Calculated properties

## AsN₂F₅ (Immm)
HSE06+D3 results
remark: doubtful: two programs disagree under rev-vdW-DF2
volume of the unit cell (16 atoms): 258.0 Å³
volume per atom: 16.12 Å³